Q: What does HSE06 hybrid DFT give for KAgMnCl4 (P21/m)?
A: The max abs(m) in Mn atomic spheres is 4.31 μ_B.

Task: estimate the r2SCAN meta-GGA result for Al1 Cr4 Ni1 S8 (F-43m).
Answer: closest Ni–S contact distance 2.23 Å, closest Al–S contact distance 2.27 Å and closest Cr–S contact distance 2.37 Å

Task: estimate the vdW-DF-cx result for Br2 Ca1 H4 Se2 (C2/m).
Answer: electron band mass 0.72 m0

Q: What does r²SCAN with HSE06 band edges give for interstitial copper (Cu(i)) in beta-AlF3?
A: The zero-phonon line (ZPL) for hole capture at q = 0 is 6.93 eV, the reorganisation energy λ for hole capture by a centre of charge 0 is 1.53 eV, the photoluminescence peak energy for radiative recombination of a valence-band hole with the defect in charge state 0 is 5.40 eV and the spectral width of the emission at T = 300 K (h⁺ capture, initial q = 0) is 0.73 eV.

Task: estimate the r²SCAN+rVV10 result for K2 Ni1 Sb2 (Cmcm).
Answer: Vzz at the Ni nucleus -5.78 ×10²¹ V/m², EFG asymmetry parameter η at the Ni site 0.42, absolute value of the nuclear quadrupole coupling constant of nickel 22.7 MHz, max. NQR freq. (Ni) 11.7 MHz, Vzz at the Sb nucleus 28.4 ×10²¹ V/m² and EFG asymmetry parameter η at the Sb site 0.07

Q: What does r2SCAN meta-GGA give for Ag2 Ca2 Ga3 (C2/m)?
A: The free-carrier plasma energy without interband screening is 4.68 eV, the minimum principal-axis bare plasma energy ħω_p,min is 4.56 eV, the lowest plasmon energy ħω_pl is 12.08 eV, the localised surface plasmon Q factor (−ε1/ε2) for 633 nm light is 0.48, the solar absorptance αs (opaque) is 33 % and the visible light transmission (VLT) through a 10 nm film is 26 %.

Q: What does HSE06 hybrid DFT give for aluminum at the zirconium position (Al(Zr)) in Hf1 O4 Zr1 (Cmmm) (remark: further charges may be stable)?
A: The transition level (-1/+1) above Ev is 0.70 eV and the transition level (-1/+1) below Ec is 4.60 eV.

Task: estimate the r²SCAN+U+rVV10 result for Cr2 Mn1 O8 (P-3).
Answer: electron band mass 6.30 m0